DFT results

We ran PBE+U on Fe1 La3 O6 (Cmc2₁) and found that its net moment is 5.0 μB/formula unit.
When Ca1 Eu1 La2 Mg2 (I4/mmm) is calculated with AM05+U (remark: another spin order may be lower), the net moment is 7.45 μB/formula unit.
We ran DFT (PBEsol) on Ca2V2S3O3 (Fmm2) (remark: not the ground state) and found that its net moment is 1.92 μB/formula unit.
We ran DFT (r2SCAN) on Cr1 Ru3 Si4 (P2₁) and found that its net moment is 0.00 μB/formula unit.
When O6 Sc1 Y3 (R-3) is calculated with DFT (r2SCAN), the net moment is 0.00 μB/formula unit.
We ran DFT (r2SCAN) on Eu1 Li2 S4 Si1 (I-42m) and found that its net moment is 7.00 μB/formula unit.
We ran DFT (r2SCAN) on Br4 Cs2 Cu1 (Pnma) and found that its net moment is 0.00 μB/formula unit.
When Al1 Mo1 O3 (R-3) is calculated with r²SCAN+U+rVV10, the net moment is 0.00 μB/formula unit.
When O64 Sc15 Ta16 Y1 (C2) is calculated with DFT (r2SCAN), the net moment is 0.00 μB/formula unit.
We ran r²SCAN+U on Ba1 F6 In1 Mo1 (P-3) and found that its net moment is 0.00 μB/formula unit.
When Ir1 Mn1 Sn1 (F-43m) is calculated with DFT (r2SCAN), the net moment is 0.00 μB/formula unit.
We ran DFT (r2SCAN) on Mn1 N1 Na2 (P4/nmm) and found that its net moment is 0.00 μB/formula unit.
When Ba1 Cu2 Ti4 (P6₃/mmc) is calculated with DFT (r2SCAN), the net moment is 0.00 μB/formula unit.
We ran DFT (r2SCAN) on In2 Nb1 Ti3 (Cmmm) and found that its net moment is 0.00 μB/formula unit.
When Bi17 O36 V1 Y6 (P1) is calculated with DFT (r2SCAN) (remark: the magnetic order is undecided), the net moment is 2.00 μB/formula unit.
When La1 Li1 O4 Ti1 (P4/nmm) is calculated with hybrid DFT (HSE06), the net moment is 0.00 μB/formula unit.
We ran DFT (r2SCAN) on Al1 La6 Mg22 (Fm-3m) and found that its net moment is 0.00 μB/formula unit.
We ran DFT (r2SCAN) on N1 Nb3 (Pnma) and found that its net moment is 0.00 μB/formula unit.
We ran DFT (r2SCAN) on HfRh6B3 (P63mc) and found that its net moment is 0.00 μB/formula unit.
We ran r²SCAN+U on O7 P2 V1 (P2₁) (remark: the magnetic order is undecided) and found that its net moment is 1.0 μB/formula unit.
We ran DFT (PBEsol) on P1 Si1 Ta4 (P4/mcc) and found that its net moment is 0.00 μB/formula unit.
We ran DFT (r2SCAN) on C2 Ta2 Ti1 (R-3m) and found that its net moment is 0.00 μB/formula unit.
When K1 Se2 Sm1 (R-3m) is calculated with r²SCAN+SOC (remark: other calculations of this phase find no net moment), the net moment is 4.99 μB/formula unit.
When Al2 La1 O6 Ti1 (P-3m1) is calculated with hybrid DFT (HSE06) (remark: another spin order may be lower), the net moment is 1.0 μB/formula unit.
We ran r²SCAN+rVV10 on N9 Sb1 (R-3) and found that its net moment is 0.00 μB/formula unit.
We ran DFT (r2SCAN) on Cl1 Li7 N2 (Cmcm) and found that its net moment is 0.00 μB/formula unit.
When cubic Laves phase ScCo₂ is calculated with r²SCAN+D3, the net moment is 2.06 μB/formula unit.
We ran r²SCAN+rVV10 on O7 Te3 (P-1) and found that its net moment is 0.00 μB/formula unit.
We ran HSEsol on F24 Hg6 In1 Na1 O4 Si4 (C2) and found that its net moment is 0.00 μB/formula unit.
When B1 Co2 (I4/mcm) is calculated with revTPSS, the net moment is 2.30 μB/formula unit.
We ran r²SCAN+D4 on Sb2SiTe4 (R-3m) and found that its net moment is 0.00 μB/formula unit.
We ran PBEsol+SOC on Co3 Fe1 Si2 (C2/m) (remark: another spin order may be lower) and found that its net moment is 4.12 μB/formula unit.